Computed values

1. MoPd5Pt2 (Pbam): DFT (r2SCAN) volume of the unit cell 239.2 Å³, number of atoms in the cell 16
2. W6C5 (C2/m, no. 12): DFT (PBEsol) volume of the unit cell (22 atoms) 237.8 Å³